Ag2Cu5 (space group R-3m)
functional: DFT-r2SCAN
volume of the unit cell (hexagonal axes): 279.3 Å³
number of atoms in the cell: 21

trigonal PtSSe (space group P-3m1)
functional: rVV10
unit cell volume (Z = 4): 246.2 Å³